First-principles data

| Formula | Space group | Theory | Result |
|---|---|---|---|
| monoclinic C$_8$H$_8$I$_4$ | P2$_1$/c | PET-MAD-S 1.6+D3(BJ) (machine-learned potential) | cell volume V (Z = 2) 605.5 Å³ |
| trigonal cesium yttrium copper phosphide (CsYCu$_2$P$_2$) | P$\bar{3}$m1 | BEEF-vdW | volume of the unit cell 135.0 Å³; number of atoms in the cell 6; volume per atom 22.50 Å³ |
| tetragonal Mo-Co compound MoCo | P4/mmm | SevenNet-0 (machine-learned potential) | unit-cell volume 25.90 Å³; number of formula units Z 1 |
| wolframite-type scandium niobate | - | DFT-r2SCAN | cell volume V (12 atoms) 140.2 Å³; volume per atom 11.69 Å³ |
| hexagonal magnesium selenide | P6$_3$/mmc | r2SCAN+rVV10 | volume of the conventional unit cell (Z = 2) 97.36 Å³ |
| PbICl | P-3m1 | r2SCAN+rVV10 | cell volume V 216.4 Å³; number of formula units Z 2; volume per atom 36.06 Å³ |
| monoclinic lithium triniobate | C2/c | MACE-MPA-0 (machine-learned potential) | volume of the conventional unit cell (48 atoms) 585.3 Å³ |
| In3Ga2Sb5 | Cm | DFT-r2SCAN | volume of the conventional unit cell (20 atoms) 650.8 Å³; volume per atom 32.54 Å³ |
| MnP-type palladium monosilicide | - | PET-MAD-S 1.6 (machine-learned potential) | cell volume 117.9 Å³; number of atoms in the cell 8; volume per atom 14.73 Å³ |
| Zr5Pt | Cmmm | DFT-r2SCAN | cell volume V (12 atoms) 255.6 Å³ |
| tetragonal indium gallium antimonide (InGa$_4$Sb$_5$) | I$\bar{4}$m2 | PET-OMat-S (machine-learned potential) | cell volume V 625.4 Å³; number of formula units Z 2 |
| orthorhombic Mg-In-Ga compound MgIn$_4$Ga | Pmmm | DFT-r2SCAN | cell volume V (6 atoms) 143.8 Å³ |
| orthorhombic rubidium silver oxide (RbAg$_3$O$_2$) | Cmme | DFT-r2SCAN | cell volume (24 atoms) 566.6 Å³ |
| zircon-type ScVO4 | I41/amd | DFT-PBEsol | unit cell volume (Z = 4) 279.6 Å³ |
| CrVO4-type InPO4 | Cmcm | DFT-r2SCAN | volume of the unit cell (Z = 4) 291.8 Å³ |
| cubic ruthenium gallium carbide (Ru$_3$GaC) | Pm$\bar{3}$m | SOGGA | unit-cell volume (Z = 1) 62.41 Å³; volume per atom 12.48 Å³ |